Simulation summary

Formula	Theory	Remark	Result
La<sub>2</sub>O<sub>2</sub>Se(0001)/TiS<sub>2</sub>(0001) heterojunction	r2SCAN+rVV10 with HSE06 band edges	-	VBO (La<sub>2</sub>O<sub>2</sub>Se relative to TiS<sub>2</sub>) -0.0520 eV; CBO (La<sub>2</sub>O<sub>2</sub>Se relative to TiS<sub>2</sub>) 2.59 eV
AgGaTe<sub>2</sub>(110)/CuInTe<sub>2</sub>(110) heterojunction	r2SCAN+rVV10 with dielectric-dependent hybrid r2SCAN band edges	not checked against measurements	VBO (AgGaTe<sub>2</sub> relative to CuInTe<sub>2</sub>) -0.25 eV; CBO (AgGaTe<sub>2</sub> relative to CuInTe<sub>2</sub>) 0.12 eV
MgO(100)/KMnF<sub>3</sub>(100) heterojunction	r2SCAN+rVV10 with HSE06 band edges	-	VBO (MgO relative to KMnF<sub>3</sub>) -0.433 eV; CBO (MgO relative to KMnF<sub>3</sub>) 1.18 eV
K<sub>2</sub>O(111)/GaAs(111)B heterojunction, fit 2	r2SCAN+rVV10 with HSE06 band edges	-	VBO (K<sub>2</sub>O relative to GaAs) -1.08 eV; CBO (K<sub>2</sub>O relative to GaAs) 0.831 eV
R3c BiAlO3(11-20) on F-43m AlSb(110)	r2SCAN+rVV10 with HSE06 band edges	-	VBO (BiAlO<sub>3</sub> relative to AlSb) -2.95 eV
MoSe<sub>2</sub>(0001)/orthorhombic BaTiO<sub>3</sub>(100) heterojunction	r2SCAN+rVV10 with HSE06 band edges	-	VBO (MoSe<sub>2</sub> relative to BaTiO<sub>3</sub>) 1.70 eV; CBO (MoSe<sub>2</sub> relative to BaTiO<sub>3</sub>) -0.411 eV
InGaSb<sub>2</sub>(100) [zincblende (110)]/ZnSnSb<sub>2</sub>(110) heterojunction	r2SCAN+rVV10 with dielectric-dependent hybrid r2SCAN band edges	not checked against measurements	VBO (InGaSb<sub>2</sub> relative to ZnSnSb<sub>2</sub>) 0.03 eV; CBO (InGaSb<sub>2</sub> relative to ZnSnSb<sub>2</sub>) -0.24 eV
hexagonal MoS<sub>2</sub>(0001)/BiOF(001) heterojunction	r2SCAN+rVV10 with HSE06 band edges	-	VBO (MoS<sub>2</sub> relative to BiOF) 1.78 eV
SiGe(110)/KPrTe<sub>2</sub>(10-14) heterojunction	r2SCAN+rVV10 with HSE06 band edges	4f levels left out	VBO (SiGe relative to KPrTe<sub>2</sub>) 0.41 eV; CBO (SiGe relative to KPrTe<sub>2</sub>) -0.18 eV
BaAgP(10-10)/Cu<sub>2</sub>CdGeTe<sub>4</sub>(001) heterojunction	r2SCAN+rVV10 with HSE06 band edges	-	VBO (BaAgP relative to Cu<sub>2</sub>CdGeTe<sub>4</sub>) 0.20 eV; CBO (BaAgP relative to Cu<sub>2</sub>CdGeTe<sub>4</sub>) 0.40 eV
SiC<sub>2</sub>N<sub>4</sub>(110)/Ca<sub>3</sub>GeO(001) heterojunction	r2SCAN+rVV10 with HSE06 band edges	-	VBO (SiC<sub>2</sub>N<sub>4</sub> relative to Ca<sub>3</sub>GeO) -3.12 eV; CBO (SiC<sub>2</sub>N<sub>4</sub> relative to Ca<sub>3</sub>GeO) 1.83 eV
Fm-3m PbSe(100) on Pmc21 ScAlN2(010) [wurtzite (10-10)]	r2SCAN+rVV10 with HSE06 band edges	-	VBO (PbSe relative to ScAlN<sub>2</sub>) 1.23 eV
I-42d ZnSnP2(110) on F-43m AlAs(110)	DFT-HSE06	not checked against measurements	VBO (ZnSnP<sub>2</sub> relative to AlAs) 0.17 eV; CBO (ZnSnP<sub>2</sub> relative to AlAs) -0.08 eV
WSe<sub>2</sub>(0001)/YOF(0001) heterojunction	r2SCAN+rVV10 with HSE06 band edges	-	VBO (WSe<sub>2</sub> relative to YOF) 2.52 eV; CBO (WSe<sub>2</sub> relative to YOF) -2.72 eV
P63/mmc MoTe2(0001) on R-3 MgPdF6(0001)	r2SCAN+rVV10 with HSE06 band edges	-	VBO (MoTe<sub>2</sub> relative to MgPdF<sub>6</sub>) 3.19 eV; CBO (MoTe<sub>2</sub> relative to MgPdF<sub>6</sub>) 0.16 eV
Fm-3m NaBr(100) on C2/m As2Te3(100)	r2SCAN+rVV10 with HSE06 band edges	-	VBO (NaBr relative to As<sub>2</sub>Te<sub>3</sub>) -2.12 eV; CBO (NaBr relative to As<sub>2</sub>Te<sub>3</sub>) 2.55 eV
BaO<sub>2</sub>(001)/Ta<sub>3</sub>N<sub>5</sub>(110) heterojunction	r2SCAN+rVV10 with HSE06 band edges	-	VBO (BaO<sub>2</sub> relative to Ta<sub>3</sub>N<sub>5</sub>) -0.608 eV; CBO (BaO<sub>2</sub> relative to Ta<sub>3</sub>N<sub>5</sub>) 1.01 eV
CaZrO<sub>3</sub>(001)/ZnGa<sub>2</sub>O<sub>4</sub>(110) heterojunction	r2SCAN+rVV10 with HSE06 band edges	-	VBO (CaZrO<sub>3</sub> relative to ZnGa<sub>2</sub>O<sub>4</sub>) 0.09 eV; CBO (CaZrO<sub>3</sub> relative to ZnGa<sub>2</sub>O<sub>4</sub>) 1.31 eV
NaMgAs(001)/InGaSb<sub>2</sub>(001) [zincblende (100)] heterojunction	r2SCAN+rVV10 with HSE06 band edges	-	VBO (NaMgAs relative to InGaSb<sub>2</sub>) -1.09 eV; CBO (NaMgAs relative to InGaSb<sub>2</sub>) 0.556 eV
R-3m Bi2GeTe4(0001) on Fm-3m LaN(100)	r2SCAN+rVV10 with HSE06 band edges	-	VBO (Bi<sub>2</sub>GeTe<sub>4</sub> relative to LaN) -0.16 eV
R-3m LiRhO2(10-14) on Fm-3m GeTe(100)	r2SCAN+rVV10 with HSE06 band edges	-	VBO (LiRhO<sub>2</sub> relative to GeTe) -1.42 eV; CBO (LiRhO<sub>2</sub> relative to GeTe) 1.68 eV
AlN(11-20)/c-BN(100) heterojunction, fit 2	r2SCAN+rVV10 with HSE06 band edges	-	VBO (AlN relative to BN) -0.688 eV; CBO (AlN relative to BN) -0.836 eV
Lu<sub>2</sub>WO<sub>6</sub>(101)/KI(100) heterojunction	r2SCAN+rVV10 with HSE06 band edges	-	VBO (Lu<sub>2</sub>WO<sub>6</sub> relative to KI) -1.54 eV; CBO (Lu<sub>2</sub>WO<sub>6</sub> relative to KI) -1.51 eV
F-43m ZnTe(100) on Fm-3m BaO(100)	r2SCAN+rVV10 with HSE06 band edges	-	VBO (ZnTe relative to BaO) 1.63 eV; CBO (ZnTe relative to BaO) 0.440 eV